Computed values

Calculations on triclinic AgLiH2F8 (space group P-1, triclinic) with r2SCAN+rVV10 yield a mean Bader charge (Li) of 0.92 e, a mean Bader charge (Ag) of 2.01 e, a mean Bader charge (H) of 0.75 e and a mean Bader charge (F) of -0.55 e.
Calculations on TaAuZn2 (space group P4mm) with DFT (r2SCAN) yield a mean Bader charge (Ta) of 0.84 e, a mean Bader charge (Au) of -0.82 e and a mean Bader charge (Zn) of -0.01 e.
With r2SCAN+U, we obtain for triclinic Fe4As5O13 (space group P-1, triclinic) a mean Bader charge (Fe) of 1.85 e, a mean Bader charge (As) of 1.80 e and a mean Bader charge (O) of -1.26 e.
Calculations on V6Mo5As (space group Immm) with DFT (r2SCAN) yield a mean Bader charge (V) of 0.70 e, a mean Bader charge (Mo) of -0.59 e and a mean Bader charge (As) of -1.22 e.
With DFT (r2SCAN), we obtain for orthorhombic ZnSc3 (space group Immm, orthorhombic) a mean Bader charge (Zn) of -2.13 e.
Calculations on LaMg2AuGa (space group I4mm) with DFT (r2SCAN) yield a mean Bader charge (La) of 1.51 e, a mean Bader charge (Mg) of 1.44 e, a mean Bader charge (Au) of -2.43 e and a mean Bader charge (Ga) of -1.96 e.
With r2SCAN+rVV10, we obtain for monoclinic ScMnNa2Te4 (space group P2/m, monoclinic) a mean Bader charge (Na) of 0.84 e, a mean Bader charge (Mn) of 1.02 e, a mean Bader charge (Sc) of 1.70 e and a mean Bader charge (Te) of -1.10 e.
Calculations on YTaO4 (space group P21/c) with DFT (r2SCAN) yield a mean Bader charge (Y) of 2.29 e, a mean Bader charge (Ta) of 3.04 e and a mean Bader charge (O) of -1.33 e.